Simulation summary

crystal; space group; system; functional; V/N [Å³/atom]
Y3PtZn2; P4/mmm; -; BEEF-vdW; 23
Cs4LiNp3O12; Immm; -; r²SCAN; 17
Cu2SiO4; I-42d; -0.8% biaxial strain in the (001) plane; GGA-PBEsol; 11
SrCF; C2/m; -; DFT-LDA; 17
LiTl4F5; I4/m; -; SevenNet-0+D3(BJ) (machine-learned potential); 18
K3Ti8O8N4; P-3m1; -; r²SCAN; 12
YMn2GeC; Cmcm; -; r²SCAN; 15
Y2Ni3RuSi4; P-4m2; -; r²SCAN; 15
DyMnSn2; Pbam; -; r²SCAN; 23
Tl3Hg2PaSe6; C2/m; -; r2SCAN+rVV10; 29
Mg2CuZn2; Cmc21; -; r²SCAN; 16
ordered Cs0.5Li0.5Br; P4/nmm; -; r2SCAN+rVV10; 32